Within r2SCAN+rVV10, AcSAt (R-3m) is found to have an effective mass of holes in the a–b plane of 1.4 m₀ and a c-axis hole mass m_h,c of 0.55 m₀.
Within PBEsol, ZnN6 (C2) is found to have a hole effective mass (harmonic mean over directions) of 1.805 m₀, a Hill-averaged shear modulus G_H of 7.42 GPa, an E_VRH of 19.40 GPa, an isotropic Poisson ratio (VRH) of 0.307 and a longitudinal sound speed in the polycrystalline material of 3.258 km/s.
Within r2SCAN, the Ba-Ca-Au compound BaCa2Au3 (Cmmm) is found to have a wavelength at the reflectance minimum of 480 nm and a R_min at the reflectivity dip of 25 %.
the Ru-Pt compound Ru5Pt4 (I4/mmm) was studied in HSE06 (remark: doubtful: it includes the strain energy of another functional's geometry), where its E_f equals -0.02 eV atom⁻¹.
Ca3SnTe4 (P4/mmm) was studied in r2SCAN+rVV10, where its effective mass of holes in the a–b plane equals 0.076 m₀.
a cubic Ag(100)/tetragonal Ca4Sb2O(001) junction was studied in r2SCAN+rVV10 (remark: this method failed a lab check: work of separation), where its work of separation equals 1.07 J/m^2.
Rb2LiGa3F12 (rubidium lithium gallium fluoride) (R-3m) was studied in r2SCAN, where its effective mass of holes in the a–b plane equals 14 m₀ and its c-axis hole mass m_h,c equals 6.1 m₀.
sulvanite Cu3NbTe4 was studied in HSE06 with spin-orbit coupling, where its overall uniaxial spin fraction at the conduction band minimum in HSE06 equals 33 %, its E_g^dir − E_g (HSE06+SOC) equals 0.64 eV, its valley splitting at the valence band maximum (HSE06) equals 0.000 meV and its Rashba character of the spin texture around the conduction band minimum in HSE06 equals 0.00 %.
the Ni-Ru-Pt compound Ni5RuPt4 (P4/mmm) was studied in r2SCAN, where its ε′(633 nm) equals -22 and its imaginary part of the dielectric constant at a wavelength of 633 nm equals 26.
The neutral point defect V_{O} in kutnohorite CaMn(CO3)2 (O-rich growth conditions) was studied in r2SCAN+U, where its defect formation enthalpy ΔH_f equals 4.99 eV.
Sc2CF2 (R-3m) ((0001) biaxial strain, ε = +1.5%) was studied in mTASK, where its theoretical minimum direct band gap equals 2.515 eV.
GaAl(BO3)2 (P2/c) was studied in r2SCAN with the gap of HSE06, with independent particles, where its maximum principal long-wavelength index of refraction equals 1.79 and its Wemple–DiDomenico oscillator energy equals 13.1 eV.
The 119Sn Mössbauer spectrum of Li3SnV4O12 (lithium tin vanadium oxide) (P1) was studied in r2SCAN, where its δ_IS (Sn, rel. to CaSnO3 or SnO2) equals 0.28 mm/s, its quadrupole splitting (QS) at the Sn site equals -0.49 mm/s, its tin electric field gradient (V_zz) equals 5.57 ×10²¹ V/m² and its η_Q(Sn) equals 0.59.
Within HSE06, Ti on W's site in amorphous WO3 (mean over sites) (remark: this method missed its lab check; a learned potential made the glass) is found to have an E_vert(-1→-2) referenced to the valence band maximum of 3.21 eV and an unrelaxed charge transition level, energy below E_CBM, -1 → -2 in the -1 geometry of 0.56 eV.
SrAgTe2 (strontium silver telluride) (I4/mmm) was studied in r2SCAN+rVV10, where its ρ equals 6.49 g/cm3.
Within r2SCAN, Ni2AgSi4 (nickel silver silicide) (R-3m) is found to have an E_f of -0.24 eV atom⁻¹.
GaPO3S (P1) was studied in r2SCAN, where its hole band mass in a direction inclined at 15° to [001] equals 2.8 m₀, its hole mass along an axis tilted 14° from [110] equals 4.2 m₀ and its hole mass along an axis tilted 17° from [1−1−1] equals 28 m₀.
Within r2SCAN+rVV10, Cs3Sc2Cl9 (R-3c) is found to have a mean atoms-in-molecules (AIM) charge on Cs of 0.88 e, a mean atoms-in-molecules (AIM) charge on Sc of 2.00 e and a mean atoms-in-molecules (AIM) charge on Cl of -0.74 e.
Ti11Si5 (I422) was studied in r2SCAN, where its modulus of rigidity equals 93 GPa and its Young's modulus equals 231 GPa.
AuTc(PO4)2 (P-1) was studied in r2SCAN, where its energy above hull (E_hull) equals 62 meV atom⁻¹, its cohesive energy E_c equals 5.02 eV atom⁻¹, its ρ equals 5.17 g/cm3 and its E_form (SOC) equals -1.757 eV atom⁻¹.
a monoclinic Ni3Sn4(001)/orthorhombic SrHfO3(010) junction was studied in r2SCAN+rVV10 (remark: this method failed a lab check: work of separation), where its work of separation equals 0.906 J/m^2.
Au4SiBi (Cmcm) was studied in r2SCAN, where its Au 5d partial density of states at the Fermi level per eV per Au atom equals 0.082, its Si 3p partial density of states at the Fermi level per eV per Si atom equals 0.35, its Bi 6s partial density of states at the Fermi level per eV per Bi atom equals 0.007 and its Bi 6p partial density of states at the Fermi level per eV per Bi atom equals 0.58.
Ba6Bi2IBr3 (C2/m) was studied in r2SCAN+rVV10, where its bulk resistivity times mean free path along the axis where the product is largest equals 49.8 ×10⁻¹⁶ Ω m².
Ni34Tc3O40 (nickel technetium oxide) (I4/mmm) was studied in r2SCAN+U, where its E_f equals -1.26 eV atom⁻¹.